DFT results

Crystal & Space group & Method & Reflectance (λ = 450 nm) [%] & Reflectance (λ = 550 nm) [%] & Reflectance (λ = 633 nm) [%] & Reflectance (λ = 650 nm) [%] \\
\hline
PtAsTe4 & C2/m & r²SCAN+rVV10 & 70 & 70 & 72 & 73 \\